First-principles data

## BaPd (010) (Cmcm) deposited on Y2GeO5 (20-1) (C2/c)
r2SCAN+rVV10 results
remark: this method failed a lab check: work of separation
W_sep: 0.66 J/m^2

## Fd-3m LaMg2(111) on P-31m Ta2N(0001)
r2SCAN+rVV10 results
W_sep: 2.83 J/m^2
shortest nearest-neighbor distance across the interface: 2.11 Å
junction contact potential: -0.967 eV

## C (0001) (P63/mmc) deposited on LaP (100) (Fm-3m)
r2SCAN+rVV10 results
remark: this method failed a lab check: work of separation
W_sep: 0.38 J/m^2

## Ti2AlC (0001) (P63/mmc) deposited on V5Si3 (101) (I4/mcm)
r2SCAN+rVV10 results
W_sep: 4.34 J/m^2
shortest nearest-neighbor distance across the interface: 2.49 Å
junction contact potential: 0.47 eV

## Ni3Sn4 (001) (C2/m) deposited on AlGaAs2 (001) (P-4m2) [zincblende (100)]
r2SCAN+rVV10 results
remark: this method failed a lab check: work of separation
W_sep: 1.17 J/m^2

## Sr-terminated SrHfO3 (101) covered by Pd (111)
r2SCAN+rVV10 results
remark: this method failed a lab check: a work of adhesion's change between two substrates
W_sep: 1.14 J/m^2
work of adhesion (capped at twice the metal surface energy): 1.14 J/m^2
equilibrium wetting angle θeq: 113 degrees

## ScRh3 (100) (Pm-3m) deposited on Nd2S3 (100) (Pnma)
r2SCAN+rVV10 results
remark: this method failed a lab check: work of separation
W_sep: 2.38 J/m^2

## Mg4Ta2O9 (0001) (P-3c1) deposited on InSb (111)A (F-43m)
r2SCAN+rVV10 results
W_sep: 0.619 J/m^2
shortest nearest-neighbor distance across the interface: 2.50 Å
interfacial dipole energy: -1.11 eV

## P63/mmc Ti(10-10) on Fm-3m GeTe(100)
r2SCAN+rVV10 results
remark: this method failed a lab check: work of separation
W_sep: 3.35 J/m^2

## LaOBr (001) covered by Ag (111)
r2SCAN+rVV10 results
remark: this method failed a lab check: a work of adhesion's change between two substrates
W_sep: 0.370 J/m^2
work of adhesion (capped at twice the metal surface energy): 0.370 J/m^2
equilibrium wetting angle θeq: 135 degrees

## Bi2Se3 (0001) (R-3m) deposited on K2Se (111) (Fm-3m)
r2SCAN+rVV10 results
W_sep: 0.232 J/m^2
shortest nearest-neighbor distance across the interface: 3.27 Å
interfacial dipole energy: 1.07 eV

## InGaSb2 (112) (P-4m2) [zincblende (110)] deposited on HfS3 (001) (P21/m)
r2SCAN+rVV10 results
W_sep: 0.24 J/m^2
shortest nearest-neighbor distance across the interface: 3.58 Å
interfacial dipole energy: -0.18 eV

## Pt(111) on LiTaO3(10−10) (lithium niobate structure)
r2SCAN+rVV10 results
remark: this method failed a lab check: a work of adhesion's change between two substrates
W_sep: 1.24 J/m^2
work of adhesion (capped at twice the metal surface energy): 1.24 J/m^2
equilibrium wetting angle θeq: 114 degrees

## Au (111) (Fm-3m) deposited on K2Te (111) (Fm-3m)
r2SCAN+rVV10 results
remark: this method failed a lab check: work of separation
W_sep: 0.582 J/m^2

## MgCu2 (111) (Fd-3m) deposited on Au (111) (Fm-3m)
r2SCAN+rVV10 results
W_sep: 3.04 J/m^2
shortest nearest-neighbor distance across the interface: 2.64 Å
junction contact potential: -0.792 eV

## P213 FeSi(110) on F-43m AlP(110)
r2SCAN+rVV10 results
W_sep: 2.09 J/m^2
shortest nearest-neighbor distance across the interface: 2.26 Å
interfacial dipole energy: 0.87 eV

## P63/mmc Ti(10-10) on C2/c GdNbO4(010)
r2SCAN+rVV10 results
remark: this method failed a lab check: work of separation
W_sep: 2.51 J/m^2

## ZrN (100) (Fm-3m) deposited on Cr2AlC (0001) (P63/mmc)
r2SCAN+rVV10 results
W_sep: 2.88 J/m^2
shortest nearest-neighbor distance across the interface: 2.23 Å
junction contact potential: -2.54 eV

## R-3m KNdTe2(0001) on R-3m Tl2O(0001)
r2SCAN+rVV10 results
W_sep: 0.231 J/m^2
shortest nearest-neighbor distance across the interface: 3.45 Å
interfacial dipole energy: -1.53 eV

## I4/mmm TiAl3(101) on P63mc CdSe(11-20)
r2SCAN+rVV10 results
remark: this method failed a lab check: work of separation
W_sep: 1.58 J/m^2

## MgAl2O4 (111) (Fd-3m) deposited on SrCO3 (001) (Pnma)
r2SCAN+rVV10 results
W_sep: 2.07 J/m^2
shortest nearest-neighbor distance across the interface: 1.80 Å
interfacial dipole energy: 0.97 eV

## LaRh2 (110) (Fd-3m) deposited on CoGe2 (201) (Cmce)
r2SCAN+rVV10 results
W_sep: 3.35 J/m^2
shortest nearest-neighbor distance across the interface: 2.40 Å
junction contact potential: -0.92 eV

## SrPd5 (10-10) (P6/mmm) deposited on TaN (10-10) (P-62m)
r2SCAN+rVV10 results
W_sep: 4.14 J/m^2
shortest nearest-neighbor distance across the interface: 2.09 Å
junction contact potential: 0.68 eV

## PbS (100) (Fm-3m) deposited on MoSe2 (0001) (P63/mmc)
r2SCAN+rVV10 results
W_sep: 0.423 J/m^2
shortest nearest-neighbor distance across the interface: 3.56 Å
interfacial dipole energy: -0.178 eV

## YVO4 (100) (I41/amd) deposited on NbO2 (100) (I41/a)
r2SCAN+rVV10 results
W_sep: 0.823 J/m^2
shortest nearest-neighbor distance across the interface: 2.05 Å
interfacial dipole energy: 0.910 eV

## GdSb (100) (Fm-3m) deposited on Ti2GaC (0001) (P63/mmc)
r2SCAN+rVV10 results
W_sep: 2.52 J/m^2
shortest nearest-neighbor distance across the interface: 2.75 Å
junction contact potential: -0.73 eV

## AgScO2 (01-12) (R-3m) deposited on SnO2 (110) (P42/mnm)
r2SCAN+rVV10 results
W_sep: 1.82 J/m^2
shortest nearest-neighbor distance across the interface: 2.06 Å
interfacial dipole energy: -2.29 eV

## R-3m MgCN2(11-20) on R-3m RbSmS2(11-20), fit 2
r2SCAN+rVV10 results
W_sep: 0.790 J/m^2
shortest nearest-neighbor distance across the interface: 2.46 Å
interfacial dipole energy: 0.436 eV

## TiO2 (100) (P42/mnm) deposited on Ca2Si (100) (Pnma)
r2SCAN+rVV10 results
W_sep: 1.26 J/m^2
shortest nearest-neighbor distance across the interface: 2.26 Å
interfacial dipole energy: 2.86 eV

## I4/mcm Nb5Si3(110) on Imm2 Cu2GeTe3(010)
r2SCAN+rVV10 results
W_sep: 2.56 J/m^2
shortest nearest-neighbor distance across the interface: 2.29 Å
junction contact potential: -0.635 eV

## Na2PtO2 (011) (Immm) deposited on GaN (10-10) (P63mc)
r2SCAN+rVV10 results
W_sep: 1.63 J/m^2
shortest nearest-neighbor distance across the interface: 2.10 Å
interfacial dipole energy: -3.86 eV

## LuMg (100) (Pm-3m) deposited on WC (10-11) (P-6m2)
r2SCAN+rVV10 results
W_sep: 4.14 J/m^2
shortest nearest-neighbor distance across the interface: 2.37 Å
junction contact potential: -0.969 eV